TlTi<sub>2</sub>C MAX phase by r²SCAN, harmonic, at constant volume → harmonic vibrational heat capacity at 298 K calculated with r2SCAN 81.2 J/(mol K)
ZnMg<sub>2</sub>As<sub>2</sub> (space group P3m1), element: Mg by r²SCAN+rVV10, harmonic, at constant volume → harmonic vibrational heat capacity at 298 K calculated with r2SCAN 116.5 J/(mol K)
Ni<sub>2</sub>PrSi<sub>2</sub> (space group I4/mmm), element: Ni by r²SCAN, harmonic, at constant volume → harmonic vibrational heat capacity at 298 K calculated with r2SCAN 113.0 J/(mol K)
ZnCa (space group Pm-3m) by r²SCAN, harmonic, at constant volume → harmonic vibrational heat capacity at 298 K calculated with r2SCAN 48.2 J/(mol K)
Zn<sub>16</sub>S<sub>15</sub> (space group I-43m) by r²SCAN, harmonic, at constant volume → harmonic vibrational heat capacity at 298 K calculated with r2SCAN 698 J/(mol K)
AgAl3As2Te2 (space group P-4m2) by r²SCAN, harmonic, at constant volume → harmonic vibrational heat capacity at 298 K calculated with r2SCAN 182.4 J/(mol K)
NiAs-type MgTe (space group P6<sub>3</sub>/mmc) by r²SCAN+rVV10, harmonic, at constant volume → harmonic vibrational heat capacity at 298 K calculated with r2SCAN 47.8 J/(mol K)
Sc2MgGe2 (space group P4/mbm) by r²SCAN, harmonic, at constant volume → harmonic vibrational heat capacity at 298 K calculated with r2SCAN 115.5 J/(mol K)
Ni<sub>7</sub>Ge<sub>4</sub> (space group Imm2) by r²SCAN, harmonic, at constant volume → harmonic vibrational heat capacity at 298 K calculated with r2SCAN 256 J/(mol K)
KAs (space group P2<sub>1</sub>2<sub>1</sub>2<sub>1</sub>) by r²SCAN, harmonic, at constant volume → harmonic vibrational heat capacity at 298 K calculated with r2SCAN 48.4 J/(mol K)
Rh<sub>3</sub>B<sub>2</sub> (space group R-3c) by r²SCAN, harmonic, at constant volume → harmonic vibrational heat capacity at 298 K calculated with r2SCAN 100.5 J/(mol K)
IrSc<sub>3</sub>O<sub>6</sub> (space group R-3) by r²SCAN, harmonic, at constant volume → harmonic vibrational heat capacity at 298 K calculated with r2SCAN 188 J/(mol K)
SnAl<sub>2</sub>In<sub>6</sub>ZnN<sub>10</sub> (space group P1) by r²SCAN, harmonic, at constant volume → harmonic vibrational heat capacity at 298 K calculated with r2SCAN 370 J/(mol K)
BNSe (space group P2<sub>1</sub>) by r²SCAN+rVV10, harmonic, at constant volume → harmonic vibrational heat capacity at 298 K calculated with r2SCAN 43.2 J/(mol K)
La2Zn3Ge6 (space group Cmcm) by r²SCAN, harmonic, at constant volume → harmonic vibrational heat capacity at 298 K calculated with r2SCAN 263 J/(mol K)
Sr<sub>2</sub>Ba<sub>2</sub>NaSiS<sub>4</sub> (space group I-4) by r²SCAN, harmonic, at constant volume → harmonic vibrational heat capacity at 298 K calculated with r2SCAN 236 J/(mol K)
scheelite-type ZnCaF<sub>4</sub> by r²SCAN, harmonic, at constant volume → harmonic vibrational heat capacity at 298 K calculated with r2SCAN 129.0 J/(mol K)
ordered Hf<sub>0.5</sub>Zr<sub>0.5</sub>O<sub>2</sub> (space group I-4m2) by r²SCAN, harmonic, at constant volume → harmonic vibrational heat capacity at 298 K calculated with r2SCAN 57.0 J/(mol K)
B1 NbC by r²SCAN, harmonic, at constant volume → harmonic vibrational heat capacity at 298 K calculated with r2SCAN 37.0 J/(mol K) [experimental value: heat capacity = 8.92 cal/(mol K) (298 K)]
Fe<sub>4</sub>Nb<sub>2</sub>Hf<sub>2</sub>Ge<sub>3</sub>Si<sub>4</sub> (space group I4/mmm) by r²SCAN, harmonic, at constant volume → harmonic vibrational heat capacity at 298 K calculated with r2SCAN 336 J/(mol K)
BaLi<sub>2</sub>S<sub>2</sub> (space group I4/mmm) by r²SCAN+rVV10, harmonic, at constant volume → harmonic vibrational heat capacity at 298 K calculated with r2SCAN 108.5 J/(mol K)
ZrTa2N (space group P4/nmm) by r²SCAN, harmonic, at constant volume → harmonic vibrational heat capacity at 298 K calculated with r2SCAN 87.2 J/(mol K)
ScLaS<sub>3</sub> (space group Pnma), element: La by r²SCAN, harmonic, at constant volume → harmonic vibrational heat capacity at 298 K calculated with r2SCAN 114.5 J/(mol K)
ZrGa3 (space group Pm-3m) by r²SCAN, harmonic, at constant volume → harmonic vibrational heat capacity at 298 K calculated with r2SCAN 95.6 J/(mol K)
Ni<sub>2</sub>FeMnB<sub>3</sub> (space group Pnma) by r²SCAN, harmonic, at constant volume → harmonic vibrational heat capacity at 298 K calculated with r2SCAN 133.0 J/(mol K)
GaCd<sub>2</sub>AgSe<sub>4</sub> (space group Cm), element: Ag by r²SCAN+rVV10, harmonic, at constant volume → harmonic vibrational heat capacity at 298 K calculated with r2SCAN 191.2 J/(mol K)
RuCo<sub>2</sub>Mn<sub>3</sub>As<sub>3</sub> (space group Amm2) by r²SCAN, harmonic, at constant volume → harmonic vibrational heat capacity at 298 K calculated with r2SCAN 209.7 J/(mol K)
BaAl2O4 (space group P-31m) by r²SCAN, harmonic, at constant volume → harmonic vibrational heat capacity at 298 K calculated with r2SCAN 123.2 J/(mol K)
Sn<sub>3</sub>Rb<sub>2</sub>O<sub>7</sub> (space group Pnma), element: Rb by r²SCAN, harmonic, at constant volume → harmonic vibrational heat capacity at 298 K calculated with r2SCAN 239 J/(mol K)
Zr<sub>3</sub>Sc<sub>5</sub>N<sub>8</sub> (space group R-3m), element: N by r²SCAN, harmonic, at constant volume → harmonic vibrational heat capacity at 298 K calculated with r2SCAN 304 J/(mol K)
defect chalcopyrite Ga<sub>2</sub>ZnTe<sub>4</sub> by r²SCAN+rVV10, harmonic, at constant volume → harmonic vibrational heat capacity at 298 K calculated with r2SCAN 168.0 J/(mol K) [experimental value: Ga2ZnTe4 (phase not stated): heat capacity = 174.8 J/(mol K) (300 K, smoothed values)]
AlZn<sub>2</sub>CuTe<sub>4</sub> (space group I-42m) by r²SCAN+rVV10, harmonic, at constant volume → harmonic vibrational heat capacity at 298 K calculated with r2SCAN 189.6 J/(mol K)